Calculated properties

tetragonal Ga$_{4}$Ni$_{3}$PdY$_{2}$ (P$\bar{4}$m2, tetragonal)
functional: r2SCAN meta-GGA
spectral extent of optical hyperbolicity: 0.00 eV
avg. Im ε$_{inter}$ for λ from 800 to 2500 nm: 44

orthorhombic Pd$_{2}$PrSi (Pnma, orthorhombic)
functional: r2SCAN meta-GGA
spectral extent of optical hyperbolicity: 0.00 eV
avg. Im ε$_{inter}$ for λ from 800 to 2500 nm: 32

monoclinic Ga$_{2}$InMg$_{8}$ (C2/m, monoclinic)
functional: r2SCAN meta-GGA
spectral extent of optical hyperbolicity: 0.00 eV
avg. Im ε$_{inter}$ for λ from 800 to 2500 nm: 50

hexagonal Ag$_{5}$Mg$_{2}$Zn$_{2}$ (P$\bar{6}$m2, hexagonal)
functional: r2SCAN meta-GGA
spectral extent of optical hyperbolicity: 0.00 eV
avg. Im ε$_{inter}$ for λ from 800 to 2500 nm: 19

tetragonal Ag$_{5}$BaCd (I$\bar{4}$m2, tetragonal)
functional: r2SCAN meta-GGA
spectral extent of optical hyperbolicity: 0.00 eV
avg. Im ε$_{inter}$ for λ from 800 to 2500 nm: 36

orthorhombic CuYZn$_{4}$ (Pmma, orthorhombic)
functional: r2SCAN meta-GGA
spectral extent of optical hyperbolicity: 0.00 eV
avg. Im ε$_{inter}$ for λ from 800 to 2500 nm: 34

orthorhombic Pd$_{5}$Sb$_{3}$Sr (Cmcm, orthorhombic)
functional: r2SCAN meta-GGA
spectral extent of optical hyperbolicity: 0.00 eV
avg. Im ε$_{inter}$ for λ from 800 to 2500 nm: 39

orthorhombic AuLa$_{2}$Mg$_{4}$Pd (Amm2, orthorhombic)
functional: r2SCAN meta-GGA
spectral extent of optical hyperbolicity: 0.00 eV
avg. Im ε$_{inter}$ for λ from 800 to 2500 nm: 35

hexagonal Pd$_{3}$Y$_{2}$Zn (P6$_{3}$/mmc, hexagonal)
functional: r2SCAN meta-GGA
spectral extent of optical hyperbolicity: 0.00 eV
avg. Im ε$_{inter}$ for λ from 800 to 2500 nm: 34

orthorhombic Ni$_{4}$Si$_{4}$Y$_{3}$ (Immm, orthorhombic)
functional: r2SCAN meta-GGA
spectral extent of optical hyperbolicity: 0.00 eV
avg. Im ε$_{inter}$ for λ from 800 to 2500 nm: 35

tetragonal InPt$_{4}$Sc$_{5}$ (P4/mmm, tetragonal)
functional: r2SCAN meta-GGA
spectral extent of optical hyperbolicity: 0.00 eV
avg. Im ε$_{inter}$ for λ from 800 to 2500 nm: 17

La3Cu2Ag (P4/mmm)
functional: r2SCAN meta-GGA
spectral extent of optical hyperbolicity: 0.00 eV
avg. Im ε$_{inter}$ for λ from 800 to 2500 nm: 23

orthorhombic MoNbZr (Imma, orthorhombic)
functional: r2SCAN meta-GGA
spectral extent of optical hyperbolicity: 0.00 eV
avg. Im ε$_{inter}$ for λ from 800 to 2500 nm: 49

tetragonal AuBaIn$_{2}$Pd (P4/nmm, tetragonal)
functional: r2SCAN meta-GGA
spectral extent of optical hyperbolicity: 0.00 eV
avg. Im ε$_{inter}$ for λ from 800 to 2500 nm: 41

monoclinic Cu$_{4}$In$_{2}$La$_{3}$ (C2/m, monoclinic)
functional: r2SCAN meta-GGA
spectral extent of optical hyperbolicity: 0.00 eV
avg. Im ε$_{inter}$ for λ from 800 to 2500 nm: 39

Sr4Pt2Al3 (C2/m)
functional: r2SCAN meta-GGA
spectral extent of optical hyperbolicity: 0.00 eV
avg. Im ε$_{inter}$ for λ from 800 to 2500 nm: 34

tetragonal Au$_{5}$BiMg$_{4}$ (P4/mmm, tetragonal)
functional: r2SCAN meta-GGA
spectral extent of optical hyperbolicity: 0.00 eV
avg. Im ε$_{inter}$ for λ from 800 to 2500 nm: 66

rhombohedral Al$_{4}$Co$_{2}$Ni (R$\bar{3}$m, rhombohedral)
functional: r2SCAN meta-GGA
spectral extent of optical hyperbolicity: 0.00 eV
avg. Im ε$_{inter}$ for λ from 800 to 2500 nm: 34

rhombohedral Ag$_{2}$Sr$_{2}$Zn$_{15}$ (R$\bar{3}$m, rhombohedral)
functional: r2SCAN meta-GGA
spectral extent of optical hyperbolicity: 0.00 eV
avg. Im ε$_{inter}$ for λ from 800 to 2500 nm: 57

monoclinic Ni$_{7}$Sb$_{3}$ (C2/m, monoclinic)
functional: r2SCAN meta-GGA
spectral extent of optical hyperbolicity: 0.00 eV
avg. Im ε$_{inter}$ for λ from 800 to 2500 nm: 49

tetragonal GaMg$_{3}$Pt$_{4}$ (I4/mmm, tetragonal)
functional: r2SCAN meta-GGA
spectral extent of optical hyperbolicity: 0.00 eV
avg. Im ε$_{inter}$ for λ from 800 to 2500 nm: 22

tetragonal Ga$_{4}$PdSr$_{2}$Zn$_{3}$ (P$\bar{4}$m2, tetragonal)
functional: r2SCAN meta-GGA
spectral extent of optical hyperbolicity: 0.00 eV
avg. Im ε$_{inter}$ for λ from 800 to 2500 nm: 36

orthorhombic As$_{3}$TeY$_{4}$ (Pmmm, orthorhombic)
functional: r²SCAN+rVV10
spectral extent of optical hyperbolicity: 0.00 eV
avg. Im ε$_{inter}$ for λ from 800 to 2500 nm: 1.8

Li2MgSbS4 (Imma)
functional: r2SCAN meta-GGA
spectral extent of optical hyperbolicity: 0.00 eV
avg. Im ε$_{inter}$ for λ from 800 to 2500 nm: 0.52